DFT results

crystal & space group & system & method & remark & result \\
\hline
AgInTe₂ (silver indium telluride) & Pna2₁ & hole transport & r2SCAN with spin–orbit coupling & The undoped crystal's own electrons and holes change the coefficient by 10 μV/K or more up to 10¹⁸ per cm³ at 600 K and up to 10¹⁹ at 900 K, and the second set's often at heavier doping and lower temperature too. Those values, of which some even have their sign reversed, hang on the gap, and on giving electrons and holes the same relaxation time. r2SCAN usually makes a gap too narrow. HSE06 gives these bands a gap of 0.85 eV & S (600 K, doping 1e+18 cm⁻³) 503 μV K⁻¹; S (600 K, doping 1e+19 cm⁻³) 354 μV K⁻¹; S (600 K, doping 1e+20 cm⁻³) 178 μV K⁻¹; S (600 K, doping 1e+21 cm⁻³) 49 μV K⁻¹ \\
Ba₂HfS₄ & I4/mmm & conduction electrons & HSE06 with spin–orbit coupling & - & S (600 K, doping 1e+18 cm⁻³) -508 μV K⁻¹; S (600 K, doping 1e+19 cm⁻³) -310 μV K⁻¹; S (600 K, doping 1e+20 cm⁻³) -117 μV K⁻¹ \\
Ba₂AlTe₄ & P2₁/m & hole transport & r2SCAN with spin–orbit coupling & The undoped crystal's own electrons and holes change the coefficient by 10 μV/K or more up to 10²⁰ per cm³ at 300 K, up to 10²¹ at 600 K and up to 10²¹ at 900 K, and the second set's often at heavier doping and lower temperature too. Those values, of which some even have their sign reversed, hang on the overlap, and on giving electrons and holes the same relaxation time. r2SCAN can close a real gap. HSE06 gives these bands no gap & S (600 K, doping 1e+18 cm⁻³) 0 μV K⁻¹; S (600 K, doping 1e+19 cm⁻³) 0 μV K⁻¹; S (600 K, doping 1e+20 cm⁻³) 0 μV K⁻¹; S (600 K, doping 1e+21 cm⁻³) -5 μV K⁻¹ \\
Ba₂ScO₃F & I4mm & conduction electrons & HSE06 with spin–orbit coupling & - & S (600 K, doping 1e+18 cm⁻³) -507 μV K⁻¹; S (600 K, doping 1e+19 cm⁻³) -311 μV K⁻¹; S (600 K, doping 1e+20 cm⁻³) -133 μV K⁻¹ \\
CuIn₃P₂Te₂ & P-4m2 & hole transport & r2SCAN with spin–orbit coupling & The undoped crystal's own electrons and holes change the coefficient by 10 μV/K or more up to 10¹⁹ per cm³ at 600 K and up to 10¹⁹ at 900 K, and the second set's often at heavier doping and lower temperature too. Those values, of which some even have their sign reversed, hang on the gap, and on giving electrons and holes the same relaxation time. r2SCAN usually makes a gap too narrow. HSE06 gives these bands a gap of 0.66 eV & S (600 K, doping 1e+18 cm⁻³) -40 μV K⁻¹; S (600 K, doping 1e+19 cm⁻³) 336 μV K⁻¹; S (600 K, doping 1e+20 cm⁻³) 212 μV K⁻¹; S (600 K, doping 1e+21 cm⁻³) 92 μV K⁻¹ \\
Cu₃AsSe₂S₂ & C2 & conduction electrons & HSE06 with spin–orbit coupling & - & S (600 K, doping 1e+18 cm⁻³) -36 μV K⁻¹; S (600 K, doping 1e+19 cm⁻³) -213 μV K⁻¹; S (600 K, doping 1e+20 cm⁻³) -152 μV K⁻¹; S (600 K, doping 1e+21 cm⁻³) -56 μV K⁻¹ \\
ZnHfO₃ & R-3c & conduction electrons & r2SCAN with spin–orbit coupling & - & S (600 K, doping 1e+18 cm⁻³) -471 μV K⁻¹; S (600 K, doping 1e+19 cm⁻³) -277 μV K⁻¹; S (600 K, doping 1e+20 cm⁻³) -110 μV K⁻¹ \\
cubic CaTiO3 & Pm-3m & electrons & HSE06 with spin–orbit coupling & - & S (600 K, doping 1e+18 cm⁻³) -683 μV K⁻¹; S (600 K, doping 1e+19 cm⁻³) -485 μV K⁻¹; S (600 K, doping 1e+20 cm⁻³) -291 μV K⁻¹; S (600 K, doping 1e+21 cm⁻³) -123 μV K⁻¹ \\
Na₂Si₂O₅ (sodium disilicate) & P2₁/c & hole transport & r2SCAN with spin–orbit coupling & The holes are so heavy that they may hop rather than move in bands, which the calculation assumes & S (600 K, doping 1e+18 cm⁻³) 841 μV K⁻¹; S (600 K, doping 1e+19 cm⁻³) 643 μV K⁻¹; S (600 K, doping 1e+20 cm⁻³) 444 μV K⁻¹; S (600 K, doping 1e+21 cm⁻³) 245 μV K⁻¹ \\
magnesite (MgCO3) & R-3c & electrons & r2SCAN with spin–orbit coupling & - & S (600 K, doping 1e+18 cm⁻³) -672 μV K⁻¹; S (600 K, doping 1e+19 cm⁻³) -474 μV K⁻¹; S (600 K, doping 1e+20 cm⁻³) -279 μV K⁻¹; S (600 K, doping 1e+21 cm⁻³) -111 μV K⁻¹ \\
Ge₂OF₂ & C2/m & conduction electrons & HSE06 with spin–orbit coupling & - & S (600 K, doping 1e+18 cm⁻³) -718 μV K⁻¹; S (600 K, doping 1e+19 cm⁻³) -520 μV K⁻¹; S (600 K, doping 1e+20 cm⁻³) -324 μV K⁻¹; S (600 K, doping 1e+21 cm⁻³) -147 μV K⁻¹ \\
BaPt₂S₄ & P2₁/m & hole transport & r2SCAN with spin–orbit coupling & The undoped crystal's own electrons and holes change the coefficient by 10 μV/K or more up to 10¹⁸ per cm³ at 900 K, and the second set's often at heavier doping and lower temperature too. Those values hang on the gap, and on giving electrons and holes the same relaxation time. r2SCAN usually makes a gap too narrow. HSE06 gives these bands a gap of 2.12 eV & S (600 K, doping 1e+18 cm⁻³) 745 μV K⁻¹; S (600 K, doping 1e+19 cm⁻³) 546 μV K⁻¹; S (600 K, doping 1e+20 cm⁻³) 348 μV K⁻¹; S (600 K, doping 1e+21 cm⁻³) 152 μV K⁻¹ \\
Ge₃Te₂Se & Pmmn & hole transport & r2SCAN with spin–orbit coupling & The undoped crystal's own electrons and holes change the coefficient by 10 μV/K or more up to 10¹⁹ per cm³ at 600 K and up to 10²⁰ at 900 K, and the second set's often at heavier doping and lower temperature too. Those values hang on the gap, and on giving electrons and holes the same relaxation time. r2SCAN usually makes a gap too narrow. HSE06 gives these bands a gap of 0.44 eV & S (600 K, doping 1e+19 cm⁻³) 246 μV K⁻¹; S (600 K, doping 1e+20 cm⁻³) 145 μV K⁻¹; S (600 K, doping 1e+21 cm⁻³) 68 μV K⁻¹ \\
C₄H₇N₈NaO₃ & P-1 & hole transport & r2SCAN with spin–orbit coupling & The holes are so heavy that they may hop rather than move in bands, which the calculation assumes & S (600 K, doping 1e+18 cm⁻³) 761 μV K⁻¹; S (600 K, doping 1e+19 cm⁻³) 563 μV K⁻¹; S (600 K, doping 1e+20 cm⁻³) 364 μV K⁻¹; S (600 K, doping 1e+21 cm⁻³) 163 μV K⁻¹ \\
Bi2Sn3Se6 & R-3m & holes & HSE06 with spin–orbit coupling & - & S (600 K, doping 1e+18 cm⁻³) 125 μV K⁻¹; S (600 K, doping 1e+19 cm⁻³) 165 μV K⁻¹; S (600 K, doping 1e+20 cm⁻³) 207 μV K⁻¹; S (600 K, doping 1e+21 cm⁻³) 64 μV K⁻¹ \\
gamma′-gallium selenide & - & conduction electrons & r2SCAN with spin–orbit coupling & - & S (600 K, doping 1e+18 cm⁻³) -478 μV K⁻¹; S (600 K, doping 1e+19 cm⁻³) -299 μV K⁻¹; S (600 K, doping 1e+20 cm⁻³) -162 μV K⁻¹; S (600 K, doping 1e+21 cm⁻³) -77 μV K⁻¹ \\
ScInSe₂ & R-3m & conduction electrons & HSE06 with spin–orbit coupling & - & S (600 K, doping 1e+19 cm⁻³) -443 μV K⁻¹; S (600 K, doping 1e+20 cm⁻³) -264 μV K⁻¹; S (600 K, doping 1e+21 cm⁻³) -119 μV K⁻¹ \\
CsAu₃Se₂ & P-3m1 & conduction electrons & r2SCAN with spin–orbit coupling & - & S (600 K, doping 1e+18 cm⁻³) -621 μV K⁻¹; S (600 K, doping 1e+19 cm⁻³) -423 μV K⁻¹; S (600 K, doping 1e+20 cm⁻³) -235 μV K⁻¹; S (600 K, doping 1e+21 cm⁻³) -93 μV K⁻¹ \\
Er(OH)₂Cl & P2₁/m & hole transport & HSE06 & - & S (600 K, doping 1e+18 cm⁻³) 693 μV K⁻¹; S (600 K, doping 1e+19 cm⁻³) 495 μV K⁻¹; S (600 K, doping 1e+20 cm⁻³) 301 μV K⁻¹; S (600 K, doping 1e+21 cm⁻³) 134 μV K⁻¹ \\
zinc silicate phase III & - & hole transport & r2SCAN with spin–orbit coupling & - & S (600 K, doping 1e+18 cm⁻³) 749 μV K⁻¹; S (600 K, doping 1e+19 cm⁻³) 551 μV K⁻¹; S (600 K, doping 1e+20 cm⁻³) 357 μV K⁻¹; S (600 K, doping 1e+21 cm⁻³) 181 μV K⁻¹ \\
monoclinic cesium hydrogen sulfate & - & conduction electrons & HSE06 with spin–orbit coupling & - & S (600 K, doping 1e+18 cm⁻³) -491 μV K⁻¹; S (600 K, doping 1e+19 cm⁻³) -296 μV K⁻¹; S (600 K, doping 1e+20 cm⁻³) -122 μV K⁻¹ \\
BaCaAl4O8 & Imm2 & holes & r2SCAN with spin–orbit coupling & The holes are so heavy that they may hop rather than move in bands, which the calculation assumes & S (600 K, doping 1e+18 cm⁻³) 815 μV K⁻¹; S (600 K, doping 1e+19 cm⁻³) 616 μV K⁻¹; S (600 K, doping 1e+20 cm⁻³) 418 μV K⁻¹; S (600 K, doping 1e+21 cm⁻³) 222 μV K⁻¹ \\
HgCdTe2 & R3m & electrons & HSE06 with spin–orbit coupling & - & S (600 K, doping 1e+18 cm⁻³) -189 μV K⁻¹; S (600 K, doping 1e+19 cm⁻³) -78 μV K⁻¹ \\
In₂WO₆ & P4₂/mnm & hole transport & r2SCAN with spin–orbit coupling & - & S (600 K, doping 1e+18 cm⁻³) 683 μV K⁻¹; S (600 K, doping 1e+19 cm⁻³) 485 μV K⁻¹; S (600 K, doping 1e+20 cm⁻³) 290 μV K⁻¹; S (600 K, doping 1e+21 cm⁻³) 129 μV K⁻¹ \\